Computed values

WSeTe (space group P6_3mc, no. 186)
functional: rVV10
conventional cell volume (Z = 2): 143.0 Å³

Zn4SO3 (space group P3m1, no. 156)
functional: DFT-PBEsol
cell volume V: 107.5 Å³
number of atoms in the cell: 8
volume per atom: 13.43 Å³

wurtzite CdS (space group P63mc)
functional: DFT-PBEsol
volume of the conventional unit cell (Z = 2): 99.27 Å³

ganomalite (MnPb9Ca5Si9O33)
functional: DFT-r2SCAN
unit cell volume: 848.7 Å³
number of atoms in the cell: 57

InGa2As2Sb (space group P1)
functional: HSEsol
unit cell volume (6 atoms): 155.0 Å³

RuSnSr2O6 (space group I4/m, no. 87)
functional: DFT-r2SCAN
cell volume: 257.1 Å³
number of formula units Z: 2

MnLi3H6 (space group R3, no. 146)
functional: DFT-r2SCAN
volume of the conventional unit cell (hexagonal axes): 237.9 Å³
number of atoms in the cell: 30
volume per atom: 7.930 Å³

Zn4CdS2Se3 (space group Imm2, no. 44)
functional: PET-OMat-S (machine-learned potential)
conventional cell volume: 467.1 Å³
number of formula units Z: 2

BiSbSeTe2 (space group R3m, no. 160)
functional: rVV10
unit cell volume (hexagonal axes, Z = 6): 989.5 Å³

WTi2Ge2 (space group Immm, no. 71)
functional: DFT-r2SCAN
unit cell volume: 161.8 Å³
number of atoms in the cell: 10
volume per atom: 16.18 Å³

RhIr2 (space group Immm, no. 71)
functional: DFT-HSE06
conventional cell volume: 82.71 Å³
number of atoms in the cell: 6

TiCu3LiS4 (space group P-43m, no. 215)
functional: rVV10
unit cell volume (9 atoms): 167.8 Å³
volume per atom: 18.64 Å³

MnNiAg2O4 (space group P2/m, no. 10)
functional: r²SCAN+U
unit cell volume: 94.24 Å³
number of formula units Z: 1

V2NiMnO7 (space group C2, no. 5)
functional: SevenNet-l3i5 (machine-learned potential)
remark: not the ground state
volume of the conventional unit cell: 280.6 Å³
number of atoms in the cell: 22

K2NbBiO6 (space group Fm-3m)
functional: MACE-MPA-0 (machine-learned potential)
unit cell volume: 576.0 Å³
number of atoms in the cell: 40

MoNbHfS6 (space group R3, no. 146)
functional: DFT (LDA)
remark: not the ground state; doubtful
cell volume V (hexagonal axes): 483.1 Å³
number of atoms in the cell: 27